Simulation summary

bismuth scandate (BiScO3) in #62, holes by r²SCAN with spin–orbit coupling → Seebeck coefficient S at T = 600 K and doping concentration 1e+18 cm⁻³ 775 μV/K, Seebeck coefficient S at T = 600 K and doping concentration 1e+19 cm⁻³ 577 μV/K, Seebeck coefficient S at T = 600 K and doping concentration 1e+20 cm⁻³ 379 μV/K, Seebeck coefficient S at T = 600 K and doping concentration 1e+21 cm⁻³ 184 μV/K
yttrium carbodiimide (Y2(CN2)3) in #167, holes by r²SCAN with spin–orbit coupling → Seebeck coefficient S at T = 600 K and doping concentration 1e+18 cm⁻³ 826 μV/K, Seebeck coefficient S at T = 600 K and doping concentration 1e+19 cm⁻³ 628 μV/K, Seebeck coefficient S at T = 600 K and doping concentration 1e+20 cm⁻³ 429 μV/K, Seebeck coefficient S at T = 600 K and doping concentration 1e+21 cm⁻³ 230 μV/K
AlZnAg2F7 in #74, holes by r²SCAN with spin–orbit coupling (remark: The holes are so heavy that they may hop rather than move in bands, which the calculation assumes) → Seebeck coefficient S at T = 600 K and doping concentration 1e+18 cm⁻³ 839 μV/K, Seebeck coefficient S at T = 600 K and doping concentration 1e+19 cm⁻³ 640 μV/K, Seebeck coefficient S at T = 600 K and doping concentration 1e+20 cm⁻³ 442 μV/K, Seebeck coefficient S at T = 600 K and doping concentration 1e+21 cm⁻³ 241 μV/K
Ca2PtSnO6 in P21/c, electrons by r²SCAN with spin–orbit coupling → Seebeck coefficient S at T = 600 K and doping concentration 1e+18 cm⁻³ -722 μV/K, Seebeck coefficient S at T = 600 K and doping concentration 1e+19 cm⁻³ -524 μV/K, Seebeck coefficient S at T = 600 K and doping concentration 1e+20 cm⁻³ -327 μV/K, Seebeck coefficient S at T = 600 K and doping concentration 1e+21 cm⁻³ -144 μV/K
PbCuPr in #194, electrons by hybrid DFT (HSE06) → Seebeck coefficient S at T = 600 K and doping concentration 1e+18 cm⁻³ -12 μV/K, Seebeck coefficient S at T = 600 K and doping concentration 1e+19 cm⁻³ -12 μV/K, Seebeck coefficient S at T = 600 K and doping concentration 1e+20 cm⁻³ -13 μV/K, Seebeck coefficient S at T = 600 K and doping concentration 1e+21 cm⁻³ -16 μV/K
TiSrBaSe4 in #11, electrons by HSE06 with spin–orbit coupling → Seebeck coefficient S at T = 600 K and doping concentration 1e+18 cm⁻³ -628 μV/K, Seebeck coefficient S at T = 600 K and doping concentration 1e+19 cm⁻³ -431 μV/K, Seebeck coefficient S at T = 600 K and doping concentration 1e+20 cm⁻³ -240 μV/K, Seebeck coefficient S at T = 600 K and doping concentration 1e+21 cm⁻³ -81 μV/K
AuTe2Cl in #63, holes by r²SCAN with spin–orbit coupling (remark: The undoped crystal's own electrons and holes change the coefficient by 10 μV/K or more up to 10²⁰ per cm³ at 300 K, up to 10²⁰ at 600 K and up to 10²⁰ at 900 K, and the second set's often at heavier doping and lower temperature too. Those values, of which some even have their sign reversed, hang on the overlap, and on giving electrons and holes the same relaxation time. r2SCAN can close a real gap. HSE06 gives these bands no gap) → Seebeck coefficient S at T = 600 K and doping concentration 1e+19 cm⁻³ -2 μV/K, Seebeck coefficient S at T = 600 K and doping concentration 1e+20 cm⁻³ 13 μV/K, Seebeck coefficient S at T = 600 K and doping concentration 1e+21 cm⁻³ 31 μV/K
tetragonal zirconium oxysulfide in #129, electrons by HSE06 with spin–orbit coupling → Seebeck coefficient S at T = 600 K and doping concentration 1e+18 cm⁻³ -474 μV/K, Seebeck coefficient S at T = 600 K and doping concentration 1e+19 cm⁻³ -279 μV/K, Seebeck coefficient S at T = 600 K and doping concentration 1e+20 cm⁻³ -110 μV/K
Ca4Se3S in #123, holes by HSE06 with spin–orbit coupling → Seebeck coefficient S at T = 600 K and doping concentration 1e+18 cm⁻³ 573 μV/K, Seebeck coefficient S at T = 600 K and doping concentration 1e+19 cm⁻³ 376 μV/K, Seebeck coefficient S at T = 600 K and doping concentration 1e+20 cm⁻³ 191 μV/K, Seebeck coefficient S at T = 600 K and doping concentration 1e+21 cm⁻³ 58 μV/K
Sm4O4Se3 in #38, holes by r²SCAN with spin–orbit coupling → Seebeck coefficient S at T = 600 K and doping concentration 1e+18 cm⁻³ 702 μV/K, Seebeck coefficient S at T = 600 K and doping concentration 1e+19 cm⁻³ 504 μV/K, Seebeck coefficient S at T = 600 K and doping concentration 1e+20 cm⁻³ 312 μV/K, Seebeck coefficient S at T = 600 K and doping concentration 1e+21 cm⁻³ 127 μV/K
SnHgCu2Te4 in #121, electrons by r²SCAN with spin–orbit coupling (remark: The undoped crystal's own electrons and holes change the coefficient by 10 μV/K or more up to 10¹⁹ per cm³ at 300 K, up to 10²⁰ at 600 K and up to 10²⁰ at 900 K, and the second set's often at heavier doping and lower temperature too. Those values hang on the overlap, and on giving electrons and holes the same relaxation time. r2SCAN can close a real gap. HSE06 gives these bands a gap of 0.19 eV) → Seebeck coefficient S at T = 600 K and doping concentration 1e+18 cm⁻³ -20 μV/K, Seebeck coefficient S at T = 600 K and doping concentration 1e+19 cm⁻³ -25 μV/K, Seebeck coefficient S at T = 600 K and doping concentration 1e+20 cm⁻³ -60 μV/K, Seebeck coefficient S at T = 600 K and doping concentration 1e+21 cm⁻³ -36 μV/K
thallium fluoroberyllate (Tl2BeF4) in #62, holes by HSE06 with spin–orbit coupling (remark: The holes are so heavy that they may hop rather than move in bands, which the calculation assumes) → Seebeck coefficient S at T = 600 K and doping concentration 1e+18 cm⁻³ 805 μV/K, Seebeck coefficient S at T = 600 K and doping concentration 1e+19 cm⁻³ 607 μV/K, Seebeck coefficient S at T = 600 K and doping concentration 1e+20 cm⁻³ 408 μV/K, Seebeck coefficient S at T = 600 K and doping concentration 1e+21 cm⁻³ 210 μV/K
orthorhombic NaClO4 in Cmcm, holes by r²SCAN with spin–orbit coupling (remark: The holes are so heavy that they may hop rather than move in bands, which the calculation assumes) → Seebeck coefficient S at T = 600 K and doping concentration 1e+18 cm⁻³ 870 μV/K, Seebeck coefficient S at T = 600 K and doping concentration 1e+19 cm⁻³ 672 μV/K, Seebeck coefficient S at T = 600 K and doping concentration 1e+20 cm⁻³ 473 μV/K, Seebeck coefficient S at T = 600 K and doping concentration 1e+21 cm⁻³ 276 μV/K
NbScSi2O8 in #119, holes by r²SCAN with spin–orbit coupling → Seebeck coefficient S at T = 600 K and doping concentration 1e+18 cm⁻³ 736 μV/K, Seebeck coefficient S at T = 600 K and doping concentration 1e+19 cm⁻³ 538 μV/K, Seebeck coefficient S at T = 600 K and doping concentration 1e+20 cm⁻³ 342 μV/K, Seebeck coefficient S at T = 600 K and doping concentration 1e+21 cm⁻³ 166 μV/K
strontium nitride iodide (Sr2NI) in #166, electrons by r²SCAN with spin–orbit coupling → Seebeck coefficient S at T = 600 K and doping concentration 1e+18 cm⁻³ -615 μV/K, Seebeck coefficient S at T = 600 K and doping concentration 1e+19 cm⁻³ -418 μV/K, Seebeck coefficient S at T = 600 K and doping concentration 1e+20 cm⁻³ -227 μV/K, Seebeck coefficient S at T = 600 K and doping concentration 1e+21 cm⁻³ -80 μV/K
Rb3OBr in Pm-3m, holes by HSE06 with spin–orbit coupling → Seebeck coefficient S at T = 600 K and doping concentration 1e+18 cm⁻³ 810 μV/K, Seebeck coefficient S at T = 600 K and doping concentration 1e+19 cm⁻³ 612 μV/K, Seebeck coefficient S at T = 600 K and doping concentration 1e+20 cm⁻³ 414 μV/K, Seebeck coefficient S at T = 600 K and doping concentration 1e+21 cm⁻³ 222 μV/K
Si2TeSe3 in #8, electrons by HSE06 with spin–orbit coupling → Seebeck coefficient S at T = 600 K and doping concentration 1e+18 cm⁻³ -529 μV/K, Seebeck coefficient S at T = 600 K and doping concentration 1e+19 cm⁻³ -333 μV/K, Seebeck coefficient S at T = 600 K and doping concentration 1e+20 cm⁻³ -154 μV/K, Seebeck coefficient S at T = 600 K and doping concentration 1e+21 cm⁻³ -63 μV/K
MgAgAs-type SnAuTm, electrons by r²SCAN with spin–orbit coupling (remark: The undoped crystal's own electrons and holes change the coefficient by 10 μV/K or more up to 10²⁰ per cm³ at 300 K, up to 10²⁰ at 600 K and up to 10²⁰ at 900 K, and the second set's often at heavier doping and lower temperature too. Those values hang on the overlap, and on giving electrons and holes the same relaxation time. r2SCAN can close a real gap. In the DFT code and without spin-orbit coupling, HSE06 gives these bands a gap of 0.19 eV) → Seebeck coefficient S at T = 600 K and doping concentration 1e+18 cm⁻³ -39 μV/K, Seebeck coefficient S at T = 600 K and doping concentration 1e+19 cm⁻³ -45 μV/K, Seebeck coefficient S at T = 600 K and doping concentration 1e+20 cm⁻³ -93 μV/K, Seebeck coefficient S at T = 600 K and doping concentration 1e+21 cm⁻³ -67 μV/K
potassium hexafluoropalladate(IV) (K2PdF6) in #164, electrons by r²SCAN with spin–orbit coupling → Seebeck coefficient S at T = 600 K and doping concentration 1e+18 cm⁻³ -832 μV/K, Seebeck coefficient S at T = 600 K and doping concentration 1e+19 cm⁻³ -633 μV/K, Seebeck coefficient S at T = 600 K and doping concentration 1e+20 cm⁻³ -434 μV/K, Seebeck coefficient S at T = 600 K and doping concentration 1e+21 cm⁻³ -234 μV/K
Rb2Ba3Cu2Sb2S10 in C2/m, holes by r²SCAN with spin–orbit coupling (remark: The undoped crystal's own electrons and holes change the coefficient by 10 μV/K or more up to 10¹⁸ per cm³ at 900 K, and the second set's often at heavier doping and lower temperature too. Those values hang on the gap, and on giving electrons and holes the same relaxation time. r2SCAN usually makes a gap too narrow) → Seebeck coefficient S at T = 600 K and doping concentration 1e+18 cm⁻³ 712 μV/K, Seebeck coefficient S at T = 600 K and doping concentration 1e+19 cm⁻³ 513 μV/K, Seebeck coefficient S at T = 600 K and doping concentration 1e+20 cm⁻³ 314 μV/K, Seebeck coefficient S at T = 600 K and doping concentration 1e+21 cm⁻³ 112 μV/K
baddeleyite titanium dioxide, electrons by r²SCAN with spin–orbit coupling → Seebeck coefficient S at T = 600 K and doping concentration 1e+18 cm⁻³ -835 μV/K, Seebeck coefficient S at T = 600 K and doping concentration 1e+19 cm⁻³ -636 μV/K, Seebeck coefficient S at T = 600 K and doping concentration 1e+20 cm⁻³ -438 μV/K, Seebeck coefficient S at T = 600 K and doping concentration 1e+21 cm⁻³ -242 μV/K
Bi3AsS3 in #11, holes by r²SCAN with spin–orbit coupling (remark: The undoped crystal's own electrons and holes change the coefficient by 10 μV/K or more up to 10¹⁹ per cm³ at 300 K, up to 10²⁰ at 600 K and up to 10²⁰ at 900 K, and the second set's often at heavier doping and lower temperature too. Those values hang on the gap, and on giving electrons and holes the same relaxation time. r2SCAN usually makes a gap too narrow. HSE06 gives these bands a gap of 0.05 eV) → Seebeck coefficient S at T = 600 K and doping concentration 1e+18 cm⁻³ 42 μV/K, Seebeck coefficient S at T = 600 K and doping concentration 1e+19 cm⁻³ 97 μV/K, Seebeck coefficient S at T = 600 K and doping concentration 1e+20 cm⁻³ 159 μV/K, Seebeck coefficient S at T = 600 K and doping concentration 1e+21 cm⁻³ 69 μV/K
Tl3SbS4 in #2, holes by r²SCAN with spin–orbit coupling → Seebeck coefficient S at T = 600 K and doping concentration 1e+18 cm⁻³ 666 μV/K, Seebeck coefficient S at T = 600 K and doping concentration 1e+19 cm⁻³ 468 μV/K, Seebeck coefficient S at T = 600 K and doping concentration 1e+20 cm⁻³ 271 μV/K, Seebeck coefficient S at T = 600 K and doping concentration 1e+21 cm⁻³ 89 μV/K
PdDy2BaO5 in #127, electrons by hybrid DFT (HSE06) → Seebeck coefficient S at T = 600 K and doping concentration 1e+18 cm⁻³ -784 μV/K, Seebeck coefficient S at T = 600 K and doping concentration 1e+19 cm⁻³ -586 μV/K, Seebeck coefficient S at T = 600 K and doping concentration 1e+20 cm⁻³ -387 μV/K, Seebeck coefficient S at T = 600 K and doping concentration 1e+21 cm⁻³ -190 μV/K
SnCa6O8 in #225, electrons by r²SCAN with spin–orbit coupling → Seebeck coefficient S at T = 600 K and doping concentration 1e+18 cm⁻³ -472 μV/K, Seebeck coefficient S at T = 600 K and doping concentration 1e+19 cm⁻³ -277 μV/K, Seebeck coefficient S at T = 600 K and doping concentration 1e+20 cm⁻³ -109 μV/K
YBiV2O8 in I-4m2, holes by r²SCAN with spin–orbit coupling → Seebeck coefficient S at T = 600 K and doping concentration 1e+18 cm⁻³ 686 μV/K, Seebeck coefficient S at T = 600 K and doping concentration 1e+19 cm⁻³ 488 μV/K, Seebeck coefficient S at T = 600 K and doping concentration 1e+20 cm⁻³ 292 μV/K, Seebeck coefficient S at T = 600 K and doping concentration 1e+21 cm⁻³ 116 μV/K
Ti3La2Na2O10 in #139, holes by r²SCAN with spin–orbit coupling → Seebeck coefficient S at T = 600 K and doping concentration 1e+18 cm⁻³ 832 μV/K, Seebeck coefficient S at T = 600 K and doping concentration 1e+19 cm⁻³ 633 μV/K, Seebeck coefficient S at T = 600 K and doping concentration 1e+20 cm⁻³ 435 μV/K, Seebeck coefficient S at T = 600 K and doping concentration 1e+21 cm⁻³ 236 μV/K
SnSCNF in #62, electrons by HSE06 with spin–orbit coupling → Seebeck coefficient S at T = 600 K and doping concentration 1e+18 cm⁻³ -692 μV/K, Seebeck coefficient S at T = 600 K and doping concentration 1e+19 cm⁻³ -494 μV/K, Seebeck coefficient S at T = 600 K and doping concentration 1e+20 cm⁻³ -295 μV/K, Seebeck coefficient S at T = 600 K and doping concentration 1e+21 cm⁻³ -102 μV/K
Ba6TeSe3S2 in #12, holes by HSE06 with spin–orbit coupling → Seebeck coefficient S at T = 600 K and doping concentration 1e+18 cm⁻³ 552 μV/K, Seebeck coefficient S at T = 600 K and doping concentration 1e+19 cm⁻³ 354 μV/K, Seebeck coefficient S at T = 600 K and doping concentration 1e+20 cm⁻³ 169 μV/K, Seebeck coefficient S at T = 600 K and doping concentration 1e+21 cm⁻³ 61 μV/K
Ag2HfF6 in P-62m, electrons by HSE06 with spin–orbit coupling → Seebeck coefficient S at T = 600 K and doping concentration 1e+18 cm⁻³ -507 μV/K, Seebeck coefficient S at T = 600 K and doping concentration 1e+19 cm⁻³ -311 μV/K, Seebeck coefficient S at T = 600 K and doping concentration 1e+20 cm⁻³ -134 μV/K
K3SiNO3F6 in #194, electrons by HSE06 with spin–orbit coupling (remark: The electrons are so heavy that they may hop rather than move in bands, which the calculation assumes) → Seebeck coefficient S at T = 600 K and doping concentration 1e+18 cm⁻³ -734 μV/K, Seebeck coefficient S at T = 600 K and doping concentration 1e+19 cm⁻³ -535 μV/K, Seebeck coefficient S at T = 600 K and doping concentration 1e+20 cm⁻³ -337 μV/K, Seebeck coefficient S at T = 600 K and doping concentration 1e+21 cm⁻³ -139 μV/K
Ba(BF4)(PF6) in P-62m, holes by r²SCAN with spin–orbit coupling (remark: The holes are so heavy that they may hop rather than move in bands, which the calculation assumes) → Seebeck coefficient S at T = 600 K and doping concentration 1e+18 cm⁻³ 854 μV/K, Seebeck coefficient S at T = 600 K and doping concentration 1e+19 cm⁻³ 656 μV/K, Seebeck coefficient S at T = 600 K and doping concentration 1e+20 cm⁻³ 457 μV/K, Seebeck coefficient S at T = 600 K and doping concentration 1e+21 cm⁻³ 260 μV/K